Computed values

amorphous La50Sr50 oxide was studied in r2SCAN+rVV10 (remark: a learned potential made the glass), where its volumetric mass density equals 5.21 g/cm^3.
Within r2SCAN+rVV10, La2Ti3O8I2 in Pbcn is found to have a crystal density of 5.27 g/cm^3, an E_hull (compound itself excluded from the hull) of 93 meV per atom and an energy of cohesion of 6.44 eV per atom.